Simulation summary

Q: What does hybrid DFT (HSE06) give for CuMoF6 in P63/mmc, hexagonal?
A: The largest atomic spin magnetic moment is 0.857 Bohr magnetons.

Q: What does hybrid DFT (HSE06) give for UFeS3 in Cmcm, orthorhombic (+2.4% [001] uniaxial strain, lateral dimensions fixed) (remark: doubtful: the cell isn't fully relaxed)?
A: The largest atomic spin magnetic moment is 3.552 Bohr magnetons, the energy relative to the unstrained structure is 6.514 meV/atom and the uniaxial tensile stress (negative in compression) is 3.945 GPa.